First-principles data

Ag$_2$SbCl$_8$ (space group C2/m, No. 12) | r2SCAN+rVV10 | real relative permittivity (n² − k²) at 633 nm 1.2 | ε$_2$ at 633 nm 2.2
CaLa$_2$Pt$_4$Ge$_3$ (space group P-4m2, No. 115) | r²SCAN | real relative permittivity (n² − k²) at 633 nm 1.0 | ε$_2$ at 633 nm 12
Sc$_3$Sb$_2$Se (space group Immm, No. 71) | r²SCAN | real relative permittivity (n² − k²) at 633 nm 8.1 | ε$_2$ at 633 nm 11
SrBiPtO$_6$ (space group P312, No. 149) | r²SCAN | real relative permittivity (n² − k²) at 633 nm 4.6 | ε$_2$ at 633 nm 0.52
Nb$_4$C$_3$S (space group P6$_3$/mmc, No. 194) | r²SCAN | real relative permittivity (n² − k²) at 633 nm -8.1 | ε$_2$ at 633 nm 29
Hf$_2$AlC (space group R-3m, No. 166) | r²SCAN | real relative permittivity (n² − k²) at 633 nm 5.9 | ε$_2$ at 633 nm 19
Sr$_2$MgZn$_2$ (space group C2/c, No. 15) | r²SCAN | real relative permittivity (n² − k²) at 633 nm -14 | ε$_2$ at 633 nm 8.4
EuIn$_4$ (space group C2/m, No. 12) | r²SCAN | real relative permittivity (n² − k²) at 633 nm -4.3 | ε$_2$ at 633 nm 32
Sr$_3$Mg$_7$Au$_4$ (space group C2/m, No. 12) | r²SCAN | real relative permittivity (n² − k²) at 633 nm -14 | ε$_2$ at 633 nm 11
Ir$_3$Ge$_4$ (space group C2/m, No. 12) | r²SCAN | real relative permittivity (n² − k²) at 633 nm 10 | ε$_2$ at 633 nm 14
MgCuSn (space group P6$_3$mc, No. 186) | r²SCAN | real relative permittivity (n² − k²) at 633 nm 2.8 | ε$_2$ at 633 nm 15
TiRh$_2$Au (space group P4/mmm, No. 123) | r²SCAN | real relative permittivity (n² − k²) at 633 nm 10 | ε$_2$ at 633 nm 50
Sr$_2$ScPt$_3$As$_4$ (space group P-4m2, No. 115) | r²SCAN | real relative permittivity (n² − k²) at 633 nm 6.1 | ε$_2$ at 633 nm 9.7
Y$_2$Pt$_3$CuSi$_4$ (space group P-4m2, No. 115) | r²SCAN | real relative permittivity (n² − k²) at 633 nm -4.4 | ε$_2$ at 633 nm 10
Ni2PdGe2 (space group Immm) | r²SCAN | real relative permittivity (n² − k²) at 633 nm -2.4 | ε$_2$ at 633 nm 17
Ca$_2$AgZn$_3$Ge$_4$ (space group P-4m2, No. 115) | r²SCAN | real relative permittivity (n² − k²) at 633 nm 2.5 | ε$_2$ at 633 nm 20
Ta$_3$RhAl$_2$C (space group Fd-3m, No. 227) | r²SCAN | real relative permittivity (n² − k²) at 633 nm 1.4 | ε$_2$ at 633 nm 23
MgZnAl (space group Imma) | r²SCAN | real relative permittivity (n² − k²) at 633 nm -30 | ε$_2$ at 633 nm 23
HfTiBi$_4$ (space group I422, No. 97) | r2SCAN+rVV10 | real relative permittivity (n² − k²) at 633 nm 8.9 | ε$_2$ at 633 nm 32
Ho2Ni3Si5 (space group Ibam) | r²SCAN | real relative permittivity (n² − k²) at 633 nm 3.8 | ε$_2$ at 633 nm 18
Ti$_4$HgCdN$_2$ (space group P-6m2, No. 187) | r²SCAN | real relative permittivity (n² − k²) at 633 nm 1.9 | ε$_2$ at 633 nm 21
Hf$_2$TiZn (space group P4/mmm, No. 123) | r²SCAN | real relative permittivity (n² − k²) at 633 nm 5.4 | ε$_2$ at 633 nm 18
NiRhIr$_2$ (space group C2/m, No. 12) | r²SCAN | real relative permittivity (n² − k²) at 633 nm -28 | ε$_2$ at 633 nm 34
NiIrSe$_4$ (space group C2/m, No. 12) | r2SCAN+rVV10 | real relative permittivity (n² − k²) at 633 nm -2.5 | ε$_2$ at 633 nm 15